First-principles data

full matrix elements in PBEsol, on HSE06's bands gives CdI2-type SiS₂ an electron mobility from full matrix elements of 90 cm²/(V s). r2SCAN+U gives Mn₃SiO₄F₂ in Pnma, no. 62 a nearest neighbours (Si–O) of 1.62 Å, a nearest neighbours (Mn–O) of 2.08 Å and a nearest neighbours (Mn–F) of 2.12 Å. PET-MAD-S 1.6 (machine-learned potential) predicts that Na₂HgSnS₂Te₂ in Fmm2, no. 42 (+1.5% uniaxial strain along [001]) has an energy relative to the unstrained cell of 0.491 meV/atom and a uniaxial stress, positive in tension of 0.333 GPa. DFT (r2SCAN) predicts that LiAc₂IrO₆ in R3̄, no. 148 has a site moments (Ir) of 0.84 μB and a site moments (O) of 0.12 μB. DFT (r2SCAN) predicts that BaRh₃BAs in Cmcm, no. 63 has a volume of 18 Å³ per atom. r2SCAN + spin-orbit coupling predicts that electrons in K3BAs2 in C2/c has a Seebeck coefficient at 600 K (doping 1e+18 per cm³) of -652 μV/K, a Seebeck coefficient at 600 K (doping 1e+19 per cm³) of -455 μV/K, a Seebeck coefficient at 600 K (doping 1e+20 per cm³) of -262 μV/K and a Seebeck coefficient at 600 K (doping 1e+21 per cm³) of -91 μV/K. r2SCAN+rVV10 predicts that Bi2Se2Cl7 in P4/n has an electron effective mass of 16.00 electron masses. DFT (r2SCAN) gives Nb₂MnSi₂ in C2/m, no. 12 a field gradient Vzz (Mn) of -1.66 ×10²¹ V/m², a field gradient's asymmetry (Mn) of 0.87, a quadrupole coupling size (Mn) of 13.3 MHz and a highest NQR line (Mn) of 3.59 MHz.